DFT results

crystal	space group	case	measured	theory	calculated band gap [eV]
rhombohedral graphite (C)	R-3m, #166	(0001) biaxial strain, ε_∥ = -3.6%, ε_⊥ = 0	unstrained C (diamond, Fd-3m): band gap = 5.5 eV (bulk)	vdW-DF3-opt2	0.00